formula & space group & theory & result \\
\hline
Sr3Nb2CS4 & P63/mmc, No. 194 & r2SCAN meta-GGA & unit-cell volume (Z = 2) 411.8 Å³ \\
ScCoRu & Imma, No. 74 & r2SCAN meta-GGA & unit-cell volume (Z = 4) 180.6 Å³ \\
Sc2BiFeO6 & Cm & PET-OMat-S (machine-learned potential) & unit-cell volume 359.4 Å³; number of atoms in the cell 20; volume per atom 17.97 Å³ \\
BaBiO2(NO3) & Cm, No. 8 & r2SCAN meta-GGA & unit-cell volume (Z = 4) 532.2 Å³ \\